First-principles data

## cubic Pt-Be-Al compound PtBe₄Al (F4̄3m, cubic)
DFT-r2SCAN results
unit cell volume: 236.6 Å³
number of formula units Z: 4

## trigonal Zn(OH)F (zinc hydroxide fluoride) (P3m1, trigonal)
r²SCAN+rVV10 results
volume of the unit cell: 37.84 Å³
number of atoms in the cell: 4

## Si3C (P-4m2)
GFN1-xTB (tight binding) results
unit-cell volume: 64.14 Å³
number of formula units Z: 1

## trigonal NbTa₂CaON₅ (P3₁, trigonal)
DFT-HSE06 results
unit cell volume (30 atoms): 363.6 Å³

## orthorhombic ordered GaP₀.₂As₀.₆Sb₀.₂ (Imm2, orthorhombic)
GFN1-xTB (tight binding) results
cell volume V (20 atoms): 492.9 Å³
volume per atom: 24.64 Å³

## L21 SnVNi₂
PET-OMATPES (a learned potential that was trained on r²SCAN), at its own relaxed structure and not DFT's results
unit cell volume (16 atoms): 218.4 Å³

## Ag2CrO2 (P-3m1)
DFT-r2SCAN results
cell volume V (5 atoms): 65.15 Å³
volume per atom: 13.03 Å³

## Ge2W2Mo3N4Te6S2 (P3)
DFT-HSE06 results
unit cell volume: 821.2 Å³
number of formula units Z: 2

## rhombohedral AlGa₄N₂Sb₃ (R3m, rhombohedral)
HISS results
conventional cell volume (hexagonal axes): 627.5 Å³
number of formula units Z: 3
volume per atom: 20.92 Å³

## tetragonal Nb-Fe compound Nb₅Fe (P4/mmm, tetragonal)
DFT-r2SCAN results
volume of the unit cell: 101.7 Å³
number of formula units Z: 1
volume per atom: 16.95 Å³

## hexagonal Ru-Cu compound RuCu₃ (P6̄m2, hexagonal)
DFT-PBEsol results
unit cell volume (4 atoms): 48.14 Å³
volume per atom: 12.04 Å³

## orthorhombic lanthanum yttrium selenide LaYSe₃ (Pnma, orthorhombic)
DFT-PBEsol results
unit-cell volume (20 atoms): 546.5 Å³

## orthorhombic Gd-Ni-Al-Ga compound Gd₃Ni₃AlGa₂ (Amm2, orthorhombic)
DFT-PBEsol results
conventional cell volume (18 atoms): 315.6 Å³

## NiCu3Al (R3m)
PET-OMat-S (machine-learned potential) results
volume of the unit cell (hexagonal axes): 183.1 Å³
number of atoms in the cell: 15

## trigonal TaSi₅C₆ (P3m1, trigonal)
DFT-PBEsol results
unit cell volume: 131.4 Å³
number of formula units Z: 1

## orthorhombic Ba-Pt-Cu-Au compound BaPt₂Cu₂Au (Cccm, orthorhombic)
r²SCAN+SOC results
unit cell volume: 452.5 Å³
number of formula units Z: 4

## triclinic Hf-Pt-Zn-Cd compound Hf₄Pt₄Zn₃Cd (P1̄, triclinic)
DFT-PBEsol results
volume of the conventional unit cell: 205.9 Å³
number of formula units Z: 1

## monoclinic Fe-Co-Pt-Ni compound Fe₃CoPt₄Ni₆ (Pm, monoclinic)
MACE-MPA-0 (machine-learned potential) results
conventional cell volume: 180.9 Å³
number of formula units Z: 1

## reidite (zirconium(IV) silicate) (I4₁/a, tetragonal)
SevenNet-l3i5 (machine-learned potential) results
cell volume (Z = 4): 243.8 Å³
volume per atom: 10.16 Å³

## PdTiF6 (R-3)
r²SCAN+rVV10 results
conventional cell volume (hexagonal axes): 308.2 Å³
number of atoms in the cell: 24

## BaGa4Se7 (Pc)
DFT-PBE results
volume of the conventional unit cell: 669.4 Å³
number of formula units Z: 2

## monoclinic Cu₂Te₂S (C2/m, monoclinic)
r²SCAN+SOC results
cell volume (Z = 4): 453.6 Å³

## Zn2SeTe (Pmn21)
Stillinger-Weber (force field) results
unit-cell volume (8 atoms): 204.7 Å³

## tetragonal ordered Mg₀.₅Hg₀.₅Te (I4̄2d, tetragonal)
r²SCAN+rVV10 results
volume of the conventional unit cell: 544.3 Å³
number of atoms in the cell: 16
volume per atom: 34.02 Å³